First-principles data

| Compound | Space group | Method | Remark | Result | expt. |
|---|---|---|---|---|---|
| cubic MgS (100) with a hexagonal ScB$_2$ (11$\bar{2}$0) overlayer | - | r2SCAN+rVV10 | this method failed a lab check: work of separation | work of separation W$_{sep}$ 1.35 J/m² | - |
| cubic NbV$_2$ | Fd$\bar{3}$m | DFT-r2SCAN | - | L* 84; CIE a* -2; b* 2; CIELAB chroma C* 3 | - |
| W3MoC2Si2 | P3m1 | PET-OMat-S (machine-learned potential) | without LO-TO splitting | maximum zone-center phonon frequency (no LO-TO splitting) 589 cm⁻¹ | - |
| Rb3Pr2SmSe6 | C2/m | DFT-HSE06 | 4f levels left out | calculated energy gap 2.6 eV | - |
| monoclinic KNbNd$_2$O$_6$ | P2$_1$/c | DFT-HSE06 | 4f levels left out | calculated energy gap 5.2 eV | - |
| orthorhombic BMn$_2$ | Fddd | DFT-r2SCAN | metallic, and in good metals electrons carry most of the heat | B/G ratio 1.22; longitudinal sound velocity 7.97 km/s; shear sound velocity 4.99 km/s; Debye velocity 5.49 km/s; Debye temperature (Θ$_D$) 782 K; κ$_{min}$ 2.3 W/(m K) | BMn2 (phase not stated): Debye temperature 320 K (calorimetric, low-temperature specific heat) |
| SrY2RhO6 | P21/c | DFT-r2SCAN | - | stiffness matrix element C$_{46}$ 4.1 GPa | - |
| Sr3AuGa3Ge2 | P-62m | DFT-r2SCAN | - | L* 83; CIE a* -2; b* 8; CIELAB chroma C* 8 | - |